Formula, Symmetry, Functional, Remark, Result
L12 titanium trialuminide, Pm-3m, DFT (r2SCAN), -, cell volume V 61.89 Å³; number of formula units Z 1
Mg4SeTe3, P-4m2, DFT (r2SCAN), -, cell volume V 253.4 Å³; number of formula units Z 1
Zr4Ni3Rh, Pmm2, DFT (r2SCAN), -, cell volume V (8 atoms) 135.9 Å³
MgYInSiO6, R3, DFT (r2SCAN), -, "cell volume V (hexagonal axes, Z = 3) 307.6 Å³"
NaMnCrF6 (sodium manganese chromium fluoride), R-3, DFT (PBE), -, "cell volume V (hexagonal axes, 54 atoms) 734.9 Å³"
Ti5NiN (titanium nickel nitride), C2/m, DFT (r2SCAN), -, cell volume V (Z = 4) 396.8 Å³
Sr2MgIF5, C2/m, DFT (r2SCAN), -, cell volume V 323.5 Å³; number of formula units Z 2; volume per atom 17.97 Å³
Ce7Ni3, P63mc, DFT (PBEsol), it relaxed far from the starting structure, cell volume V (20 atoms) 438.6 Å³; volume per atom 21.93 Å³